DFT results

- orthorhombic NiPr₂O₄ (space group Cmce): r2SCAN+U mean Bader basin volume (Pr) 17.0 Å³, mean Bader basin volume (Ni) 8.0 Å³, mean Bader basin volume (O) 12.9 Å³
- antifluorite potassium hexachloroplatinate(IV), Liᵢ, in equilibrium with the phases into which the crystal would decompose: r2SCAN+rVV10 with HSE06 band edges (remark: further charges may be stable) formation energy with Fermi level at valence band top (charge +1) -1.21 eV, formation energy with Fermi level at valence band top (charge 0) 0.93 eV